Calculated properties

[DFT-r2SCAN] Y2Pt (Pnma), Zn substituting for Pt, 1 in 8: density of states within about 0.4 eV of the Fermi level = 0.885 states/eV per atom
[DFT-r2SCAN] hexagonal GeSrZn (P6_3/mmc, No. 194): absorption of a small sphere in water (400 to 700 nm) = 15 μm²/μm³, absorption of a small sphere in water (700 to 1350 nm) = 3.3 μm²/μm³
[DFT-r2SCAN] tetragonal AgIr2Y5 (I4/mcm, No. 140): interband ε2 (0.5 eV) = 60, interband ε2 (0.75 eV) = 52, interband ε2 (1 eV) = 44, interband ε2 (1.25 eV) = 36, interband ε2 (1.5 eV) = 28, interband ε2 (2 eV) = 16
[DFT-r2SCAN] lithium niobate-type GeO3Zn, neutral Ge vacancy, in the germanium-rich limit: change of net moment = 0.0 μB
[DFT-r2SCAN] CaF2 (Fm-3m), (110) surface, ending in CaF2 over CaF2: surface energy = 0.74 J/m² [experimental value: CaF2 (Fm-3m): surface energy 0.45 J/m² (experimental)]
[r2SCAN+rVV10] tetragonal Cl6Rb2RuTl (I4/m, No. 87): electrons per atom (filled shells, Rb 4p) = 6.0, band centre from the valence band top (filled shells, Rb 4p) = -10.43 eV, electrons per atom (filled shells, Tl 6s) = 1.9, band centre from the valence band top (filled shells, Tl 6s) = -4.14 eV, electrons per atom (filled shells, Tl 6p) = 0.9, electrons per atom (filled shells, Ru 4d) = 6.6
[DFT-r2SCAN] Sr2MgZn3 (Fmmm): absorption of a small sphere in water (400 to 700 nm) = 41 μm²/μm³, absorption of a small sphere in water (700 to 1350 nm) = 6.6 μm²/μm³
[DFT-r2SCAN] Pd2Pt6In (P42/mnm): formation energy = -0.23 eV per atom
[DFT-r2SCAN] cubic Co7Mn9 (Pm-3m, No. 221): permittivity at 633 nm (ε1) = 6.7, permittivity at 633 nm (ε2) = 19
[DFT-r2SCAN] monoclinic K3Mg2S6U (C2/m, No. 12): field gradient Vzz (Mg) = 0.184 ×10²¹ V/m², field gradient's asymmetry (Mg) = 0.22, quadrupole coupling size (Mg) = 0.884 MHz, highest NQR line (Mg) = 0.263 MHz
[DFT-r2SCAN] (1 2 0) orthorhombic Ca4Ga6O14 surface (Fmm2, No. 42): surface energy = 1.34 J/m²
[HISS] Mo2Ru2CoIrSi6 (Fmm2), +3.6% shear strain between [010] and [001]: computed band gap = 0.00 eV
[DFT-r2SCAN] monoclinic Au8CuGa2 (C2/m, No. 12): colour CIELAB (L*) = 84, colour CIELAB (a*) = 2, colour CIELAB (b*) = 9, colour CIELAB (C*) = 9
[r2SCAN+rVV10] K5CuP2 (R-3m): volume = 28.3 Å³ per atom
[DFT-r2SCAN] monoclinic MoV10 (C2/m, No. 12): field gradient Vzz (Mo) = 1.75 ×10²¹ V/m², field gradient's asymmetry (Mo) = 0.35, quadrupole coupling size (Mo) = 0.932 MHz, highest NQR line (Mo) = 0.273 MHz
[DFT-r2SCAN] luzonite Ga3AlAs4 (P-43m), (310) surface: surface energy = 0.94 J/m²